Simulation summary

Sb2TeSe2 (C2/m)
functional: r²SCAN+rVV10
magnetic moment: 0.00 μB per formula unit

Cs3MnCl5 (I4/mcm, No. 140)
functional: r²SCAN+rVV10
remark: other calculations of this phase find no net moment
magnetic moment per formula unit: 5.00 μB

Pb2Cu3Cl8 (C2/m, No. 12)
functional: r²SCAN+rVV10
net moment per formula unit: 1.00 μB

Hf11N12 (P-3m1, No. 164)
functional: r2SCAN meta-GGA
total magnetic moment per formula unit: 0.00 μB

SnVF4 (Pna21, No. 33)
functional: r²SCAN+U+rVV10
remark: the magnetic order is undecided
net magnetic moment: 3.0 μB/formula unit

CaTiCu2 (P4/mmm)
functional: HSE12
remark: another spin order may be lower
total magnetic moment: 0.94 μB per formula unit

V2AlB2 (Cmmm, No. 65)
functional: v2-sregTM
total magnetic moment per formula unit: 1.61 μB

W2O5I2 (C2/c, No. 15)
functional: r²SCANh
magnetic moment per formula unit: 0.00 μB

Mg4Ir7Ge6 (Im-3m, No. 229)
functional: r2SCAN meta-GGA
net moment per formula unit: 0.00 μB

CsBa7Sc4Nb4O24 (P-43m)
functional: r2SCAN meta-GGA
total magnetic moment per formula unit: 0.00 μB

K2IrBr6 (potassium hexabromoiridate(IV)) (C2/m, No. 12)
functional: r²SCAN+rVV10
net magnetic moment: 0.99 μB per formula unit

half-Heusler TbNiSb
functional: DFT (PBEsol)
remark: other calculations of this phase find no net moment
total magnetic moment per formula unit: 6.00 μB

La2MnNiO6 (P21/c, No. 14)
functional: HSE06 hybrid DFT
magnetic moment per formula unit: 5.0 μB

Ca2(O2)Cl2 (C2/m, No. 12)
functional: optB86b-vdW
net magnetic moment: 0.00 μB/formula unit

Eu4PdPt3 (Pmm2, No. 25)
functional: r2SCAN meta-GGA
net moment: 27.57 μB/formula unit

VSnO4 (Pmc21, No. 26)
functional: r²SCAN-L
remark: another spin order may be lower
net magnetic moment: 1.00 μB per formula unit

Na2Mn5Si4O14 (P1)
functional: r2SCAN meta-GGA
remark: another spin order may be lower
total magnetic moment per formula unit: 5.0 μB

Sc15TaW16N48 (P1, No. 1)
functional: r2SCAN meta-GGA
net moment per formula unit: 0.00 μB

Cu3GaS4 (I-42m, No. 121)
functional: HSE06 hybrid DFT
total magnetic moment: 1.5 μB/formula unit

Sr2MgUO6 (I4/m)
functional: DFT (PBE)
net moment: 0.00 μB/formula unit

B1 scandium phosphide
functional: DFT (PBE)
magnetic moment: 0.00 μB/formula unit

W5Co (Cmmm)
functional: DFT (PBEsol)
remark: another spin order may be lower
net magnetic moment: 1.53 μB per formula unit

MnPS4 (C2/m)
functional: r²SCAN+rVV10
net moment: 4.00 μB/formula unit

La2RuAlO6 (R-3, No. 148)
functional: TM
remark: other calculations of this phase find no net moment
total spin moment: 1.0 μB per formula unit

VNbO2Se2 (Cmmm)
functional: BLYP
net magnetic moment: 0.00 μB per formula unit

Cs2HgTe (Fm-3m, No. 225)
functional: r²SCAN+rVV10
total magnetic moment: 0.00 μB/formula unit

Sc3C4 (P2/c)
functional: r2SCAN meta-GGA
total spin moment: 0.00 μB per formula unit

BaIrO3 (barium iridate) (Pm-3m, No. 221)
functional: r²SCAN+D4
remark: in its own antiferromagnetic order
total magnetic moment: 0.00 μB/formula unit

BaCaFe4O7 (Cc, No. 9)
functional: r2SCAN meta-GGA
total magnetic moment per formula unit: 0.00 μB

CuMnCrO4 (Imma, No. 74)
functional: r²SCAN+U
total magnetic moment per formula unit: 6.00 μB

GdVO4 (gadolinium vanadate) (I41/a, No. 88)
functional: r²SCAN+U
magnetic moment per formula unit: 0.00 μB

CrPt5 (Cmmm, No. 65)
functional: MS-PBEl
remark: other calculations of this phase find no net moment
net moment per formula unit: 2.74 μB